## trigonal As2AuNi3Se2 (space group P-3m1, No. 164)
r2SCAN results
magnetic moment: 0.00 μB/formula unit

## ZrTa3C4 (space group Pm-3m)
r2SCAN results
magnetic moment: 0.00 μB/formula unit

## monoclinic Au5Fe3 (space group P2/m, No. 10)
PBEsol results
remark: another spin order may be lower
magnetic moment: 8.72 μB/formula unit

## Fe5Co3Ni2 (space group P4/mmm)
r2SCAN results
magnetic moment: 21.18 μB/formula unit

## orthorhombic Co3MnPd (space group Imm2, No. 44)
r2SCAN results
remark: another spin order may be lower
magnetic moment: 8.91 μB/formula unit

## monoclinic OSn (space group C2/c, No. 15)
optB86b-vdW results
magnetic moment: 0.00 μB/formula unit

## hexagonal Al3Ca (space group P6_3/mmc, No. 194)
r2SCAN results
magnetic moment: 0.00 μB/formula unit

## tetragonal Ir2NpSi2 (space group P4/nmm, No. 129)
r2SCAN results
remark: not the ground state
magnetic moment: 3.56 μB/formula unit

## KLiMnBr4 (space group P21/m)
r²SCAN+U+rVV10 results
magnetic moment: 0.00 μB/formula unit

## chalcocyanite (CuO4S)
r²SCAN+D3 results
remark: in its own antiferromagnetic order
magnetic moment: 0.00 μB/formula unit

## tetragonal La2O4Zn (space group I4/mmm, No. 139)
HSE06 results
magnetic moment: 0.00 μB/formula unit

## alpha-CrO4Sr2
WC results
remark: other calculations of this phase find no net moment
magnetic moment: 1.99 μB/formula unit